Calculated properties

## Sr₃Ca₄Al₇ (R-3m, no. 166)
DFT (r2SCAN) results
net magnetic moment: 0.00 μB/formula unit

## clinoenstatite (MgSiO₃) (P2₁/c, no. 14)
DFT (r2SCAN) results
magnetic moment: 0.00 μB per formula unit

## AgFeGeO₄ (P6₂22, no. 180)
PBE+U results
remark: another spin order may be lower
magnetic moment: 1.67 μB per formula unit

## FePd₃Pt₂ (Cmmm, no. 65)
DFT (r2SCAN) results
total magnetic moment: 5.00 μB/formula unit

## LiCo₂Mn₃O₈ (Cm, no. 8)
DFT (r2SCAN) results
total magnetic moment per formula unit: 0.00 μB

## KCuSiAs₂ (I-4m2, no. 119)
r2SCAN+rVV10 results
M_tot per f.u.: 0.00 μ_B

## Fe₄Zn₃ (I4/mmm, no. 139)
hybrid DFT (HSE06) results
remark: other calculations of this phase find no net moment
total spin moment: 10.95 μB/formula unit

## TiAlIr₂Co₈ (P-4m2, no. 115)
DFT-PBEsol results
remark: another spin order may be lower
total magnetic moment per formula unit: 12.53 μB

## KNiV3O9 (P-6c2)
DFT-PBEsol results
total magnetic moment: 0.00 μB per formula unit

## TiFe₃Al₂ (P4/mmm, no. 123)
MN15-L results
remark: doubtful
magnetic moment per formula unit: 0.05 μB

## FeIrCo₁₂ (R-3, no. 148)
revTPSS results
remark: another spin order may be lower
total spin moment: 23.40 μB per formula unit

## CrFe₂AlB₄ (Pmmm, no. 47)
DFT (r2SCAN) results
magnetic moment per formula unit: 0.00 μB

## Fe₂CoRu (Fm-3m, no. 225)
DFT (r2SCAN) results
total magnetic moment: 8.99 μB per formula unit

## MnP-type RhSb
DFT (r2SCAN) results
magnetic moment: 0.00 μB per formula unit

## monoclinic Y2O3 (C2/m)
DFT (r2SCAN) results
total spin moment: 0.00 μB/formula unit

## CoB₂O₄ (C2/c, no. 15)
r2SCAN+U results
magnetic moment: 0.00 μB/formula unit